First-principles data

Compound; Symmetry; Theory; Remark; Result; measured
CoGe2 (cobalt digermanide); P42/mnm; PBEsol+DMFT; -; γ 4.149 mJ/(mol K²); -
AgV2(P2O7)2; P-1; r²SCAN; -; "energy above the convex hull 0.0 meV/atom; cohesive energy 5.45 eV atom⁻¹; total DOS at the Fermi energy 0.18 per eV per atom; γ_bare 8.8 mJ/(mol K²); mass density 3.62 g/cm³"; -
LaRhPtSb2; P4/nmm; r²SCAN; -; "energy above the convex hull 64 meV/atom; cohesive energy 4.98 eV atom⁻¹; total DOS at the Fermi energy 0.41 per eV per atom; γ_bare 4.80 mJ/(mol K²); mass density 10.05 g/cm³; formation enthalpy with spin-orbit coupling -0.934 eV atom⁻¹"; -
Li8LuO6; R-3; r²SCAN; -; "energy above the convex hull 59 meV/atom; cohesive energy 4.45 eV atom⁻¹; total DOS at the Fermi energy 0.44 per eV per atom; γ_bare 15.8 mJ/(mol K²); mass density 3.97 g/cm³"; -
CdIn4P4S; R3m; r²SCAN+rVV10; -; "heat capacity at constant volume (50 K) 77 J/(mol K); heat capacity at constant volume (100 K) 137 J/(mol K); heat capacity at constant volume (200 K) 204 J/(mol K); heat capacity at constant volume (298 K) 226 J/(mol K); heat capacity at constant volume (600 K) 243 J/(mol K); heat capacity at constant volume (1000 K) 247 J/(mol K)"; -
Rh5Ni; P4/mmm; PBEsol+DMFT; -; γ 26.772 mJ/(mol K²); -
hexagonal close-packed osmium; -; r²SCAN; -; "superconducting gap Δ 0.11 meV; London magnetic penetration depth 27 nm; ξ 1100 nm; renormalized Sommerfeld coefficient γ_0(1 + λ_ep) 1.9 mJ/(K² mol of formula units); density of states at the Fermi level for both spins 0.57 per eV per atom; plasma energy ħω_p 8.6 eV"; Sommerfeld coefficient 2.35 mJ/(mol K²) (hcp)
La12Co6Pt; Im-3; r²SCAN; -; "energy above the convex hull 122 meV/atom; cohesive energy 4.35 eV atom⁻¹; total DOS at the Fermi energy 0.88 per eV per atom; γ_bare 39.5 mJ/(mol K²); mass density 7.28 g/cm³; formation enthalpy with spin-orbit coupling -0.076 eV atom⁻¹"; -
MoRu7; P-6m2; r²SCAN; -; "energy above the convex hull 0.0 meV/atom; cohesive energy 6.25 eV atom⁻¹; total DOS at the Fermi energy 0.75 per eV per atom; γ_bare 14.08 mJ/(mol K²); mass density 12.15 g/cm³"; -
Sr2CaLaSe4; P2/m; r²SCAN+rVV10; -; "energy above the convex hull 43 meV/atom; cohesive energy 4.95 eV atom⁻¹; total DOS at the Fermi energy 0.26 per eV per atom; γ_bare 4.96 mJ/(mol K²); mass density 4.88 g/cm³"; -
Ba6Zn2P; P21/c; r²SCAN; -; "energy above the convex hull 59 meV/atom; cohesive energy 2.45 eV atom⁻¹; total DOS at the Fermi energy 0.69 per eV per atom; γ_bare 14.67 mJ/(mol K²); mass density 3.85 g/cm³"; -
FrUZrTe5; Pmma; r²SCAN+rVV10; -; "energy above the convex hull 0.0 meV/atom; total DOS at the Fermi energy 0.32 per eV per atom; γ_bare 5.92 mJ/(mol K²); mass density 6.96 g/cm³; formation enthalpy with spin-orbit coupling -1.073 eV atom⁻¹"; -
Ti2ReB2; P4/mbm; PBEsol+DMFT; -; γ 2.615 mJ/(mol K²); -
W2IrRh; Cmmm; PBEsol; -; "lowest ω_opt(Γ) (< 0 if imaginary) 82.87 1/cm; directionally averaged linear coefficient of thermal expansion (CTE) at 300 K 6.037 ppm/°C; mode-averaged Grüneisen parameter at T = 300 K 2.285; heat capacity C_p at 300 K 97.72 J/(mol K); standard entropy at 298.15 K 137.16 J/(mol K)"; -
Sr4AuN; I41/a; r²SCAN; -; "energy above the convex hull 102 meV/atom; cohesive energy 3.10 eV atom⁻¹; total DOS at the Fermi energy 0.38 per eV per atom; γ_bare 5.40 mJ/(mol K²); mass density 4.66 g/cm³; formation enthalpy with spin-orbit coupling -0.538 eV atom⁻¹"; -
Sc4InN3; P63/mmc; r²SCAN, harmonic, at constant volume; -; lattice specific heat at 298 K in the harmonic approximation (r2SCAN) 160.0 J/(mol K); -
Ag5Au6Sb; Immm; r²SCAN; -; "energy above the convex hull 47 meV/atom; cohesive energy 3.15 eV atom⁻¹; total DOS at the Fermi energy 0.26 per eV per atom; γ_bare 7.2 mJ/(mol K²); mass density 14.14 g/cm³; formation enthalpy with spin-orbit coupling -0.021 eV atom⁻¹"; -
La4Y3MgTe8; R-3m; r²SCAN+rVV10; -; "energy above the convex hull 59 meV/atom; cohesive energy 4.84 eV atom⁻¹; total DOS at the Fermi energy 0.63 per eV per atom; γ_bare 23.8 mJ/(mol K²); mass density 6.26 g/cm³; formation enthalpy with spin-orbit coupling -1.591 eV atom⁻¹"; -
BaRuO4; P21/c; r²SCAN; -; "heat capacity at constant volume (50 K) 40.2 J/(mol K); heat capacity at constant volume (100 K) 75.0 J/(mol K); heat capacity at constant volume (200 K) 105.0 J/(mol K); heat capacity at constant volume (298 K) 120.0 J/(mol K); heat capacity at constant volume (600 K) 139.2 J/(mol K); heat capacity at constant volume (1000 K) 145.2 J/(mol K)"; -
Ca2AgAuBi2; Pm; r²SCAN+rVV10; -; "energy above the convex hull 18 meV/atom; cohesive energy 3.45 eV atom⁻¹; total DOS at the Fermi energy 0.03 per eV per atom; γ_bare 0.48 mJ/(mol K²); mass density 8.20 g/cm³; formation enthalpy with spin-orbit coupling -0.686 eV atom⁻¹"; -
K3Pb2PaS6; C2/m; r²SCAN+rVV10; -; "heat capacity at constant volume (50 K) 109 J/(mol K); heat capacity at constant volume (100 K) 204 J/(mol K); heat capacity at constant volume (200 K) 268 J/(mol K); heat capacity at constant volume (298 K) 284 J/(mol K); heat capacity at constant volume (600 K) 295 J/(mol K); heat capacity at constant volume (1000 K) 298 J/(mol K)"; -
CsCl-type VRu; -; r²SCAN; -; "heat capacity at constant volume (50 K) 13.2 J/(mol K); heat capacity at constant volume (100 K) 31.0 J/(mol K); heat capacity at constant volume (200 K) 43.6 J/(mol K); heat capacity at constant volume (298 K) 46.8 J/(mol K); heat capacity at constant volume (600 K) 49.2 J/(mol K); heat capacity at constant volume (1000 K) 49.6 J/(mol K)"; -
AuZn3 with Pb substituted for 7 of the 24 Zn atoms; -; r²SCAN; it fails the test of stability; "relative volume of formation 4.71 %; heat of formation -0.0750 eV/atom; ΔE vs. competing phases 0.0741 eV/atom"; -
BaAl4O7; Pmn21; r²SCAN; -; "heat capacity at constant volume (50 K) 36 J/(mol K); heat capacity at constant volume (100 K) 82 J/(mol K); heat capacity at constant volume (200 K) 152 J/(mol K); heat capacity at constant volume (298 K) 200 J/(mol K); heat capacity at constant volume (600 K) 264 J/(mol K); heat capacity at constant volume (1000 K) 286 J/(mol K)"; -